CrRh8 [I4/mmm] / r2SCAN / modulus of rigidity (G) 153 GPa / Young's modulus (Y) 383 GPa / Poisson's ratio 0.25 / ρ 11.8 g cm⁻³ / bulk modulus B 251 GPa / universal anisotropy index (5G_V/GR + KV/KR − 6) 0.35
KAgTa2Si4O14 [P21] / r2SCAN / modulus of rigidity (G) 53 GPa / Young's modulus (Y) 133 GPa
Fe2CoSn3 [Cmmm] / r2SCAN / modulus of rigidity (G) 50 GPa / Young's modulus (Y) 127 GPa
tetragonal chromium monoboride [I4_1/amd] / r2SCAN / modulus of rigidity (G) 244 GPa / Young's modulus (Y) 562 GPa
elemental silver [Fm-3m] / r2SCAN / modulus of rigidity (G) 29.6 GPa / Young's modulus (Y) 81.2 GPa / Poisson's ratio 0.37 / ρ 10.4 g cm⁻³ / bulk modulus B 104 GPa / universal anisotropy index (5G_V/GR + KV/KR − 6) 1.4; vs experiment: shear modulus 29 GPa (polycrystal, cast block, average over directions, torsion), Young's modulus 75.8 GPa (fcc), Poisson's ratio 0.367 (fcc), density 10.5 g/cm³ (pure), bulk modulus 102 GPa
Na2ThAs2 [P-3m1] / r²SCAN+rVV10 / modulus of rigidity (G) 30 GPa / Young's modulus (Y) 75 GPa
SrMgAgSn2 [I-4m2] / r2SCAN / modulus of rigidity (G) 26.4 GPa / Young's modulus (Y) 67.2 GPa / Poisson's ratio 0.27 / ρ 5.72 g cm⁻³ / bulk modulus B 48.8 GPa / universal anisotropy index (5G_V/GR + KV/KR − 6) 0.13
Cs3TeO4F [P-43m] / r²SCAN+rVV10 / modulus of rigidity (G) 10.0 GPa / Young's modulus (Y) 26.8 GPa / Poisson's ratio 0.33 / ρ 4.42 g cm⁻³ / bulk modulus B 26.9 GPa / universal anisotropy index (5G_V/GR + KV/KR − 6) 0.32
SrIrGeSi2 [I4mm] / r2SCAN / modulus of rigidity (G) 51.1 GPa / Young's modulus (Y) 132 GPa / Poisson's ratio 0.29 / ρ 7.20 g cm⁻³ / bulk modulus B 107 GPa / universal anisotropy index (5G_V/GR + KV/KR − 6) 0.06
Y6SbS4 [C2/m] / r2SCAN / modulus of rigidity (G) 45 GPa / Young's modulus (Y) 114 GPa
gallium orthoniobate [Cmmm] / r2SCAN / modulus of rigidity (G) 106 GPa / Young's modulus (Y) 272 GPa
V2WRu3 [P4/mmm] / r2SCAN / modulus of rigidity (G) 105 GPa / Young's modulus (Y) 280 GPa / Poisson's ratio 0.34 / ρ 11.8 g cm⁻³ / bulk modulus B 287 GPa / universal anisotropy index (5G_V/GR + KV/KR − 6) 0.09
CuVF6 [P-1] / r2SCAN / modulus of rigidity (G) 27 GPa / Young's modulus (Y) 62 GPa
PdPtS2 [Pmna] / r2SCAN / modulus of rigidity (G) 28.5 GPa / Young's modulus (Y) 79.6 GPa / Poisson's ratio 0.39 / ρ 8.09 g cm⁻³ / bulk modulus B 117 GPa / universal anisotropy index (5G_V/GR + KV/KR − 6) 3.2
D022 vanadium trialuminide / r2SCAN / modulus of rigidity (G) 111 GPa / Young's modulus (Y) 260 GPa
Na2Ge2S5 [Cmcm] / r²SCAN+rVV10 / modulus of rigidity (G) 8 GPa / Young's modulus (Y) 21 GPa
ordered Zr0.25Ti0.75N [Cmmm] / r2SCAN / modulus of rigidity (G) 182 GPa / Young's modulus (Y) 449 GPa
Cs3Bi5Cu2S10 [Pnnm] / r²SCAN+rVV10 / modulus of rigidity (G) 19.8 GPa / Young's modulus (Y) 50.0 GPa / Poisson's ratio 0.26 / ρ 5.74 g cm⁻³ / bulk modulus B 33.9 GPa / universal anisotropy index (5G_V/GR + KV/KR − 6) 0.45
La2Pd2Pb [P4/mbm] / r2SCAN / modulus of rigidity (G) 29 GPa / Young's modulus (Y) 76 GPa
ScInS2 [R3m] / r2SCAN / modulus of rigidity (G) 25.1 GPa / Young's modulus (Y) 63.4 GPa / Poisson's ratio 0.26 / ρ 4.09 g cm⁻³ / bulk modulus B 44.3 GPa / universal anisotropy index (5G_V/GR + KV/KR − 6) 0.68
NbZnAl2 [P4/mmm] / r2SCAN / modulus of rigidity (G) 87.7 GPa / Young's modulus (Y) 216 GPa / Poisson's ratio 0.23 / ρ 5.76 g cm⁻³ / bulk modulus B 135 GPa / universal anisotropy index (5G_V/GR + KV/KR − 6) 0.23
Dy2CdGe2 [P4/mbm] / r2SCAN / modulus of rigidity (G) 53.0 GPa / Young's modulus (Y) 131 GPa / Poisson's ratio 0.24 / ρ 8.75 g cm⁻³ / bulk modulus B 82.2 GPa / universal anisotropy index (5G_V/GR + KV/KR − 6) 0.74
Pb2TiVO6 [I4mm] / r²SCAN+U / modulus of rigidity (G) 46 GPa / Young's modulus (Y) 113 GPa
CuRu2O6 [P321] / r2SCAN / modulus of rigidity (G) 107 GPa / Young's modulus (Y) 278 GPa
lanthanum stannate [Fd-3m] / r2SCAN / modulus of rigidity (G) 86 GPa / Young's modulus (Y) 221 GPa
Y3Sc3RhSi2 [Amm2] / r2SCAN / modulus of rigidity (G) 47.7 GPa / Young's modulus (Y) 120 GPa / Poisson's ratio 0.26 / ρ 4.57 g cm⁻³ / bulk modulus B 82.3 GPa / universal anisotropy index (5G_V/GR + KV/KR − 6) 0.28
SbO2F [Cc] / r2SCAN / modulus of rigidity (G) 67.5 GPa / Young's modulus (Y) 155 GPa / Poisson's ratio 0.15 / ρ 5.72 g cm⁻³ / bulk modulus B 66.2 GPa / universal anisotropy index (5G_V/GR + KV/KR − 6) 3.0
Sc4CoRu [I422] / r2SCAN / modulus of rigidity (G) 22.9 GPa / Young's modulus (Y) 63.3 GPa / Poisson's ratio 0.38 / ρ 4.90 g cm⁻³ / bulk modulus B 88.4 GPa / universal anisotropy index (5G_V/GR + KV/KR − 6) 4.1
Zr2Zn2Ga [Cmmm] / r2SCAN / modulus of rigidity (G) 67.2 GPa / Young's modulus (Y) 169 GPa / Poisson's ratio 0.26 / ρ 7.24 g cm⁻³ / bulk modulus B 115 GPa / universal anisotropy index (5G_V/GR + KV/KR − 6) 0.36
Zr4AuIn3 [P4/mmm] / r2SCAN / modulus of rigidity (G) 42 GPa / Young's modulus (Y) 112 GPa
Mg8Au6Al [Pm-3m] / r2SCAN / modulus of rigidity (G) 28 GPa / Young's modulus (Y) 75 GPa
Sc2Pt2InAl3 [Cm] / r2SCAN / modulus of rigidity (G) 57.8 GPa / Young's modulus (Y) 149 GPa / Poisson's ratio 0.29 / ρ 7.77 g cm⁻³ / bulk modulus B 119 GPa / universal anisotropy index (5G_V/GR + KV/KR − 6) 0.68